DFT results

| Compound | Symmetry | Case | Theory | Remark | Result |
|---|---|---|---|---|---|
| LiAs | P21/c | electrons | r2SCAN + SOC | The undoped crystal's own electrons and holes change the coefficient by 10 μV/K or more up to 10¹⁸ per cm³ at 600 K and up to 10¹⁹ at 900 K, and the second set's often at heavier doping and lower temperature too. Those values hang on the gap, and on giving electrons and holes the same relaxation time. r2SCAN usually makes a gap too narrow. HSE06 gives these bands a gap of 0.98 eV | maximum power factor per unit relaxation time (PF/τ) at room temperature 7.7 ×10¹⁰ W/(m K² s); maximum power factor per unit relaxation time (PF/τ) at 600 K 20 ×10¹⁰ W/(m K² s) |
| orthorhombic KUSbO$_{6}$ | No. 46 | - | DFT-r2SCAN | - | hole effective mass along the c axis 1.6 m₀; hole effective mass along the a axis 2.7 m₀; m*$_{h}$,b 4.6 m₀ |
| rhombohedral CaSc$_{2}$Au$_{4}$Zn | No. 166 | - | DFT-r2SCAN | - | compression modulus 59 GPa |
| tetragonal HfTaCu | No. 129 | - | DFT-r2SCAN | - | mean Bader charge on hafnium atoms 1.12 e; mean Bader charge on tantalum atoms -0.38 e; mean Bader charge on copper atoms -0.74 e |
| La2(HPO3)3 | Pnma | - | DFT-r2SCAN | - | calculated band gap 5.36 eV |
| orthorhombic Ag$_{10}$PtAu | No. 69 | - | DFT-r2SCAN | - | heat of formation -0.03 eV/atom |
| triclinic NaNd(SO$_{4}$)$_{2}$ | No. 2 | - | DFT-r2SCAN | - | Nd 5d PDOS per atom integrated over occupied states 1.1; centroid of the occupied Nd 5d PDOS (E$_{VBM}$ = 0) -4.02 eV; S 3p PDOS per atom integrated over occupied states 1.2; centroid of the occupied S 3p PDOS (E$_{VBM}$ = 0) -6.20 eV; O 2p PDOS per atom integrated over occupied states 4.9; centroid of the occupied O 2p PDOS (E$_{VBM}$ = 0) -2.88 eV |
| Pd6Ag3Sn | P2/m | - | DFT-r2SCAN | - | atomic volume 16.0 A^3/atom |
| rhombohedral Cu$_{2}$ZnO$_{4}$ | No. 160 | point defect $\mathrm{Ga_{Zn}}$ (6-fold site), 1-in-4 replacement | DFT-r2SCAN | - | mean density of states in a window of roughly ±0.4 eV centred on E$_{F}$ 0.734 states/eV per atom |
| cubic Ba$_{2}$CePtO$_{6}$ | No. 225 | - | DFT-r2SCAN | - | energy above the ground-state hull 0.0 meV/atom; E$_{coh}$ per atom 5.72 eV/atom; mass density 7.81 g/cm3; E$_{form}$ (SOC) -2.652 eV/atom |
| monoclinic CdTeS$_{3}$ | No. 14 | - | DFT-r2SCAN | - | mass density 4.18 g/cm3; E$_{coh}$ per atom 2.70 eV/atom |
| triclinic C$_{28}$H$_{22}$CuN$_{8}$O$_{6}$ | No. 2 | - | DFT-HSE06 | - | largest sphere-integrated Cu moment magnitude 0.71 Bohr magnetons |
| TiRh2In | Fm-3m | - | DFT-PBEsol | - | minimum optical phonon frequency ω$_{min}$ at the Γ point (imaginary modes negative) 141.7 1/cm |
| SiS2 | Pna21 | at 300 K | DFT-r2SCAN | - | κ$_{L}$,a 7.0 W/mK; κ$_{L}$,b 5.6 W/mK; lattice part of the thermal conductivity along c 8.6 W/mK |
| tetragonal Sr$_{4}$YTe$_{5}$ | No. 87 | - | r2SCAN+rVV10 | - | electronic DOS at the Fermi energy 0.30 per eV per atom |
| monoclinic CeNiCu | No. 12 | - | DFT-r2SCAN | - | compression modulus 66 GPa |
| Y2(CN2)NBr | Cmmm | - | DFT-r2SCAN | - | electron effective mass along b 0.53 m₀; effective mass of electrons along the crystallographic c axis 0.77 m₀; m$_{e}$* along a 1.1 m₀ |
| Y$_{2}$C electride | - | isolated Fe solute atom | r2SCAN+rVV10 | it replaces Y; with a chemical potential of -0.33 eV for the replaced atom | solution energy referenced to the solute's elemental chemical potential 1.82 eV |
| cubic Lu$_{3}$MgCu$_{4}$Sn$_{4}$ | No. 215 | - | DFT-r2SCAN | - | magnetization M 0.00 μ_B/atom |
| orthorhombic Sr$_{2}$CaWN$_{4}$ | No. 31 | - | DFT-r2SCAN | without LO-TO splitting | highest optical phonon frequency at Γ 888 1/cm |
| rhombohedral Tl$_{3}$Ce$_{3}$ScS$_{8}$ | No. 166 | - | r2SCAN+rVV10 | - | magnetization M 0.00 μ_B/atom |
| rhombohedral InGa$_{3}$Al$_{3}$P$_{7}$ | No. 160 | - | DFT-r2SCAN | - | atomic volume 21.1 A^3/atom |
| glassy SiO$_{2}$-Li$_{2}$O-TiO$_{2}$-Al$_{2}$O$_{3}$ (molar ratio 55.8:13.9:23:7.3) | - | - | DFT-r2SCAN | a learned potential made the glass | static dielectric constant 7.146 |
| LaAu4ZnAl2 | R-3m | - | DFT-r2SCAN | - | compression modulus 107 GPa |